According to LDA, Al6N5P in P31m (+2.4% biaxial strain in the (0001) plane) has a calculated band gap of 2.91 eV.
At the HSE level, GeAsSe in Pnna, no. 52 shows a calculated band gap of 2.27 eV.
At the r2SCAN+rVV10 level, CaGe2S2 in P-3m1, no. 164 shows a calculated band gap of 0.68 eV.
According to r2SCAN+rVV10, CsH3PO3F in P21/c, no. 14 has a calculated band gap of 7.35 eV.
According to LDA, Cu2Ni in I4/mmm, no. 139 has a calculated band gap of 0.00 eV.
According to r²SCAN, NbTbO4 in I41/amd, no. 141 (remark: 4f levels left out) has a calculated band gap of 4.62 eV.
According to HSE, RbSrRhO3 in C2/m has a calculated band gap of 0.00 eV.
According to GW (G0W0@r2SCAN), C10H8N2S2 in P21/c, no. 14 (at 1 GPa) has a calculated band gap of 4.63 eV.
At the HSE level, KLiVF6 in C2 shows a calculated band gap of 3.41 eV.
According to HSE, ScCa4AsS4 in P4/nmm, no. 129 has a calculated band gap of 0.11 eV.
At the r2SCAN+SOC level, AgZrNb in I4mm, no. 107 shows a calculated band gap of 0.00 eV.
According to r2SCAN+SOC, Pb4SSe2Te in R3m (at 3 GPa) (remark: doubtful: the gap is so narrow that the bands may be crossed or inverted) has a calculated band gap of 0.02 eV.
At the HISS level, Al4Au3Ba2As in P-4m2, no. 115 shows a calculated band gap of 0.00 eV.
At the HSE level, BiTi2 in I4/mmm, no. 139 shows a calculated band gap of 0.00 eV.
At the r²SCAN level, AuCuPd2Ti in P21/m, no. 11 shows a calculated band gap of 0.00 eV.
At the HSE level, a (100) film of WIr3 (about 9 Å thick ({0001} on the underlying hexagonal axes), with Ni for the outermost Ir) shows a calculated band gap of 0.00 eV.